PBEsol gives MoNbB4 in No. 71 a unit cell volume (Z = 2) of 106.4 Å³.
PBE predicts that CsCuHfSe3 in Cmcm has a unit cell volume of 654.7 Å³ and a number of atoms in the cell of 24.
PBEsol gives Sr3AsSb in No. 221 a cell volume V of 191.7 Å³ and a number of formula units Z of 1.
r2SCAN+rVV10 gives AgCs2PS4 in No. 5 a cell volume (Z = 2) of 487.2 Å³.